Simulation summary

Crystal  Symmetry  Functional  Computed least direct gap [eV]
CrAsSe  Pca21  r²SCAN  1.48